Simulation summary

TaGeSi (P3_212) was studied in DFT-PBE, where its cell volume equals 139.8 Å³ and its number of atoms in the cell equals 9.

Within vdW-DF2, Zn3Mg3S2Te2Se2 (Cm) is found to have a unit-cell volume (24 atoms) of 661.9 Å³.

Within PET-OMAD-S (machine-learned potential), WVNbTi (F-43m) is found to have a unit cell volume of 247.9 Å³ and a number of formula units Z of 4.

Within PET-OMAD-S+D3(BJ) (machine-learned potential), GaInZnSe3Te (P1) is found to have a cell volume (7 atoms) of 178.5 Å³.